Calculated properties

r2SCAN+rVV10 predicts that SiP₂N₄S [P2₁, #4] has a conventional cell volume of 415.7 Å³, a number of formula units Z of 4 and a volume per atom of 12.99 Å³.
r2SCAN+U+rVV10 gives Ca₂Mo₃O₈ [P1̄, #2] a conventional cell volume of 172.8 Å³, a number of atoms in the cell of 13 and a volume per atom of 13.29 Å³.
BEEF-vdW gives Pd₃Si [Pnma, #62] a conventional cell volume (Z = 4) of 242.4 Å³.
DFT-PBEsol gives Ba₃ZrHf₂O₉ [P4/mmm, #123] a conventional cell volume (15 atoms) of 216.8 Å³.
DFT-PBEsol predicts that nickel disilicide (NiSi₂) [Fm3̄m, #225] has a conventional cell volume (12 atoms) of 156.5 Å³ and a volume per atom of 13.05 Å³.
WC predicts that KLiSe [P6̄m2, #187] has a conventional cell volume of 76.98 Å³ and a number of atoms in the cell of 3.
DFT-PBEsol gives HfNb₇N₈ [P2/m, #10] a conventional cell volume of 169.9 Å³ and a number of formula units Z of 1.
hybrid DFT (HSE06) predicts that Ga6P3SbAs2 [Cm] has a conventional cell volume (24 atoms) of 540.7 Å³ and a volume per atom of 22.53 Å³.
PET-OMAD-S (machine-learned potential) predicts that ZnSnGePAs [P1, #1] has a conventional cell volume of 107.2 Å³, a number of atoms in the cell of 5 and a volume per atom of 21.44 Å³.
DFT (r2SCAN) gives ordered HgS₀.₈₇₅Se₀.₁₂₅ [P3m1, #156] a conventional cell volume (16 atoms) of 423.6 Å³.
PET-OMat-S (machine-learned potential) predicts that BaCoIrO₆ [P312, #149] has a conventional cell volume of 131.3 Å³ and a number of atoms in the cell of 9.
DFT (r2SCAN) gives Mg2Pt [Fm-3m] a conventional cell volume (12 atoms) of 241.4 Å³ and a volume per atom of 20.12 Å³.
DFT (r2SCAN) gives YZr₄C₄O [I4/m, #87] a conventional cell volume (20 atoms) of 267.8 Å³ and a volume per atom of 13.39 Å³.
DFT-PBEsol predicts that lithium metagermanate (Li₂GeO₃) [Cmc2₁, #36] has a conventional cell volume (Z = 4) of 254.9 Å³.
DFT (r2SCAN) gives K₂AlH₅ [P4/mmm, #123] a conventional cell volume (8 atoms) of 123.2 Å³.
PBE0+SOC gives Au2MgSiTe4 [I-4] a conventional cell volume of 485.1 Å³ and a number of atoms in the cell of 16.